DFT results

CoZrC (P-62m) / DFT (r2SCAN) / average QTAIM charge of Zr 1.73 e / average QTAIM charge of Co -0.08 e / average QTAIM charge of C -1.65 e